First-principles data

When a-B<sub>0.884</sub>N<sub>0.116</sub>:H (31 at.% H, ρ = 1.175 g/cm³) is calculated with r2SCAN+rVV10 (remark: a learned potential made the glass), the phonon contribution to the entropy at 300 K is 0.870 k_B per atom and the ZPVE is 168 meV atom⁻¹.

When Cs<sub>3</sub>Ag<sub>2</sub>MnCl<sub>8</sub> (space group P-3m1) is calculated with r2SCAN+U+rVV10, the E above hull is 85 meV atom⁻¹, the density of states at the Fermi level is 0.16 per eV per atom, the unenhanced Sommerfeld coefficient γ is 5.2 mJ/(mol K²) and the crystal density is 3.71 g cm⁻³.